First-principles data

Calculations on defect chalcopyrite CdGa$_2$Se$_4$ with PBEsol yield a conventional cell volume (14 atoms) of 353.8 Å³ and a volume per atom of 25.27 Å³. With r²SCAN, we obtain for trigonal HfTa$_2$Co$_2$CuInSn$_2$ [P3m1, trigonal] a conventional cell volume of 323.1 Å³ and a number of atoms in the cell of 18. With PBE, we obtain for rhombohedral Al$_5$N$_2$PAs$_2$ [R3m, rhombohedral] a conventional cell volume (hexagonal axes) of 521.3 Å³, a number of atoms in the cell of 30 and a volume per atom of 17.38 Å³. Calculations on tetragonal ZrCuGeSi [P4/nmm, tetragonal] with HSE06 yield a conventional cell volume (Z = 2) of 127.7 Å³. Calculations on rhombohedral Cu$_2$Zn$_3$O$_5$ [R3m, rhombohedral] with PBE yield a conventional cell volume (hexagonal axes) of 363.3 Å³, a number of formula units Z of 3 and a volume per atom of 12.11 Å³. With r²SCAN, we obtain for monoclinic ScTi$_5$N$_4$ [C2/m, monoclinic] a conventional cell volume of 233.2 Å³, a number of formula units Z of 2 and a volume per atom of 11.66 Å³. With r²SCAN, we obtain for monoclinic Ca$_2$CuRuO$_6$ [C2, monoclinic] a conventional cell volume of 223.0 Å³ and a number of atoms in the cell of 20. Calculations on Ti3MnB4 [Pmmm] with r²SCAN yield a conventional cell volume (8 atoms) of 77.84 Å³ and a volume per atom of 9.730 Å³. Calculations on rock-salt CrN [Fm-3m, cubic] with PBEsol (remark: not the ground state) yield a conventional cell volume (Z = 4) of 67.16 Å³. Calculations on cubic Ca$_3$LaBi$_3$ [P2$_1$3, cubic] with r2SCAN+rVV10 yield a conventional cell volume (Z = 4) of 910.3 Å³ and a volume per atom of 32.51 Å³. With r2SCAN+rVV10, we obtain for cubic Ba$_2$AlTaO$_6$ [Fm-3m, cubic] a conventional cell volume (Z = 4) of 502.9 Å³ and a volume per atom of 12.57 Å³. Calculations on tetragonal Ti$_2$Ta$_7$Ir$_{11}$ [P4/mmm, tetragonal] with PBE yield a conventional cell volume of 314.4 Å³ and a number of atoms in the cell of 20.